Computed values

triclinic C6H6CdN10O2S (No. 2) by r²SCAN+rVV10 shifted to the HSE06 gap → refractive index in the long-wavelength limit 1.76, clamped-ion dielectric permittivity ε(∞) 3.10, n(589 nm) 1.80, long-wavelength Δn 0.298, Δn(589 nm) 0.328, reciprocal dispersive power 28